r2SCAN+SOC predicts that orthorhombic PtSrZn in Pnma has a cell volume of 260.1 Å³ and a number of formula units Z of 4.
r2SCAN gives trigonal AtBaBiO6 in P312 a cell volume (9 atoms) of 161.7 Å³.
PBEsol predicts that rhombohedral CaIO6RbSr in R3 has a cell volume (hexagonal axes, Z = 3) of 481.2 Å³.
PBEsol gives orthorhombic AlIn2P3 in C222_1 a cell volume (Z = 4) of 565.5 Å³.
PBEsol gives tetragonal RuTa3W2 in P4/mmm a cell volume of 97.21 Å³, a number of formula units Z of 1 and a volume per atom of 16.20 Å³.
MACE-MPA-0 (machine-learned potential) predicts that monoclinic CaGeHfO5 in C2/c has a cell volume of 438.2 Å³ and a number of formula units Z of 4.
r2SCAN predicts that Suzuki-type Cl8CoLi6 has a cell volume of 1067 Å³, a number of atoms in the cell of 60 and a volume per atom of 17.78 Å³.
r2SCAN gives orthorhombic Au4Ge in Cmmm a cell volume of 185.6 Å³ and a number of formula units Z of 2.
r2SCAN gives trigonal Ga2GeRu2 in P-3m1 a cell volume (Z = 1) of 77.60 Å³.
PET-OMat-S (machine-learned potential) predicts that tetragonal InRuSc in I4mm has a cell volume of 111.0 Å³ and a number of formula units Z of 2.
rVV10 predicts that Zr3TaSe8 in P2/m has a cell volume (12 atoms) of 308.4 Å³.
r2SCAN predicts that monoclinic BaO7W2 in P2_1/c has a cell volume (Z = 4) of 575.6 Å³.
PBE+D4 predicts that rhombohedral Bi2Sb2Se3Te3 in R3m has a cell volume (hexagonal axes) of 903.6 Å³ and a number of formula units Z of 3.
r2SCAN gives tetragonal Li2N2V in P4_2/nmc a cell volume of 95.90 Å³ and a number of formula units Z of 2.
r2SCAN gives orthorhombic HgPt4Zn3 in Pmmm a cell volume of 120.9 Å³ and a number of formula units Z of 1.
PBEsol gives rhombohedral HfW in R-3m a cell volume (hexagonal axes) of 109.2 Å³ and a number of formula units Z of 3.
r2SCAN gives monoclinic V2W in C2/m a cell volume of 85.05 Å³ and a number of formula units Z of 2.
PBEsol gives tetragonal Ge2NbTiZr2 in P-4m2 a cell volume (6 atoms) of 107.2 Å³.
r2SCAN gives monoclinic Bi2F12K5 in C2/m a cell volume of 683.6 Å³, a number of formula units Z of 2 and a volume per atom of 17.99 Å³.
PBE predicts that trigonal AlGa2InO6 in P-3m1 has a cell volume of 110.3 Å³ and a number of atoms in the cell of 10.
r2SCAN+rVV10 gives SrHI3O9 in P21/c a cell volume (56 atoms) of 808.6 Å³.
MACE-MPA-0 (machine-learned potential) gives orthorhombic Ag4BaSe3 in Cmcm a cell volume of 800.4 Å³ and a number of formula units Z of 4.
LDA gives rhombohedral Cu3Ni in R-3m a cell volume (hexagonal axes) of 126.9 Å³ and a number of formula units Z of 3.
PBEsol predicts that RbHg2 in Imma has a cell volume of 396.0 Å³, a number of atoms in the cell of 12 and a volume per atom of 33.00 Å³.
r2SCAN+rVV10 gives monoclinic Sc5Se4Te4 in C2/m a cell volume of 2120 Å³ and a number of atoms in the cell of 78.
PET-OMat-S (machine-learned potential) gives cubic Ag3Sb in Pm-3m a cell volume of 78.87 Å³ and a number of formula units Z of 1.
MACE-MPA-0 (machine-learned potential) predicts that tetragonal Bi2BrGdO4 in P4/mmm has a cell volume (Z = 1) of 144.8 Å³ and a volume per atom of 18.10 Å³.
r2SCAN predicts that cubic Be3V in Pm-3m has a cell volume of 37.76 Å³ and a number of atoms in the cell of 4.
r2SCAN+rVV10 gives monoclinic Na3O4Sb in P2/c a cell volume of 191.4 Å³ and a number of atoms in the cell of 16.
r2SCANh gives Ba16WTe7O40 in P-1 a cell volume of 1009 Å³ and a number of formula units Z of 1.
r2SCAN gives rhombohedral LaPSZn in R-3m a cell volume (hexagonal axes, Z = 6) of 558.8 Å³.
SevenNet-l3i5 (machine-learned potential) predicts that monoclinic Hf2In2O7 in C2/m has a cell volume of 343.0 Å³ and a number of formula units Z of 2.